r2SCAN meta-GGA predicts that the 119Sn Mössbauer effect in La6Ni4RuAl3Sn (space group #187) has an isomer shift against CaSnO3 or SnO2 (Sn) of 1.92 mm/s, a quadrupole splitting (Sn) of -0.89 mm/s, a field gradient Vzz (Sn) of 10.7 ×10²¹ V/m² and a field gradient's asymmetry (Sn) of 0.00.
r2SCAN meta-GGA predicts that the 119Sn Mössbauer spectrum of CoSn(PO4)2 (space group P21/m) has an isomer shift against CaSnO3 or SnO2 (Sn) of -0.06 mm/s, a quadrupole splitting (Sn) of -0.75 mm/s, a field gradient Vzz (Sn) of 8.23 ×10²¹ V/m² and a field gradient's asymmetry (Sn) of 0.80.
r2SCAN meta-GGA gives the 119Sn Mössbauer effect in Na2RaSn (space group #59) an isomer shift against CaSnO3 or SnO2 (Sn) of 1.96 mm/s, a quadrupole splitting (Sn) of -0.49 mm/s, a field gradient Vzz (Sn) of 5.88 ×10²¹ V/m² and a field gradient's asymmetry (Sn) of 0.09.
r2SCAN meta-GGA gives the 119Sn Mössbauer effect in Ca3Ir4Sn4 (space group #217) an isomer shift against CaSnO3 or SnO2 (Sn) of 1.63 mm/s, a quadrupole splitting (Sn) of 1.83 mm/s, a field gradient Vzz (Sn) of -22.1 ×10²¹ V/m² and a field gradient's asymmetry (Sn) of 0.00.